{"compound": "BaAg2Se2", "space_group": "P-3m1, #164", "method": "r2SCAN+rVV10", "ΔH_f [eV/atom]": -1.03}